We ran r²SCAN on Ba8Zn2In3 (P2/m) and found that its largest on-site spin moment (sphere-integrated) is 0.06 Bohr magnetons.